Calculated properties

## CsO<sub>4</sub>OsRb [No. 5]
B1WC results
remark: doubtful: it includes the strain energy of another functional's geometry
energy per atom referenced to the I-4-ordered phase with 100% unlike pairs: -0.218 meV per atom